Simulation summary

We ran r2SCAN+rVV10 on monoclinic MgCdTeSe in Cc, No. 9 and found that its highest phonon frequency is 308 cm-1, its highest longitudinal phonon frequency at gamma is 308 cm-1, its mean phonon frequency is 144 cm-1, its Debye temperature of the mean phonon frequency is 276 K, its widest phonon gap is 56 cm-1 and its zero point energy is 26.8 meV/atom. We ran r²SCAN on kuksite (Pb3Zn3(TeO6)(PO4)2) and found that its highest phonon frequency is 1110 cm-1, its highest longitudinal phonon frequency at gamma is 1101 cm-1, its mean phonon frequency is 381 cm-1, its Debye temperature of the mean phonon frequency is 732 K, its widest phonon gap is 210 cm-1 and its zero point energy is 70.9 meV/atom. When BeCdSn2As4 in I-42m is calculated with r2SCAN+rVV10, the highest phonon frequency is 508 cm-1, the highest longitudinal phonon frequency at gamma is 498 cm-1, the mean phonon frequency is 191 cm-1, the Debye temperature of the mean phonon frequency is 365 K, the widest phonon gap is 202 cm-1 and the zero point energy is 35.4 meV/atom. We ran r2SCAN+U on triclinic La4FeGa3O12 in P-1, No. 2 and found that its highest phonon frequency is 699 cm-1, its mean phonon frequency is 311 cm-1, its Debye temperature of the mean phonon frequency is 598 K, its widest phonon gap is 29 cm-1, its zero point energy is 57.9 meV/atom and its isochoric specific heat at 298 K is 0.399 J/(g K). When LaGe in Cmcm is calculated with r²SCAN, the highest phonon frequency is 182 cm-1, the mean phonon frequency is 116 cm-1, the Debye temperature of the mean phonon frequency is 222 K, the widest phonon gap is 0 cm-1, the zero point energy is 21.5 meV/atom and the isochoric specific heat at 298 K is 0.229 J/(g K). We ran r²SCAN on Cs2NaHgF6 in Fm-3m (remark: has imaginary modes; may be too low, without LO-TO splitting) and found that its highest phonon frequency is 417 cm-1. We ran r²SCAN on trigonal AgMgGaF6 in P-31c, No. 163 and found that its highest phonon frequency is 563 cm-1, its mean phonon frequency is 281 cm-1, its Debye temperature of the mean phonon frequency is 539 K, its widest phonon gap is 17 cm-1, its zero point energy is 52.2 meV/atom and its isochoric specific heat at 298 K is 0.593 J/(g K). We ran r2SCAN+rVV10 on monoclinic Rb2Hg2PdBr8 in C2/m, No. 12 and found that its highest phonon frequency is 254 cm-1, its highest longitudinal phonon frequency at gamma is 254 cm-1, its mean phonon frequency is 95 cm-1, its Debye temperature of the mean phonon frequency is 182 K, its widest phonon gap is 42 cm-1 and its zero point energy is 17.7 meV/atom.